Computed values

r²SCAN+rVV10 predicts that ZnIn2SnN4 [Pmn21] has a volume of the conventional unit cell of 230.2 Å³ and a number of formula units Z of 2.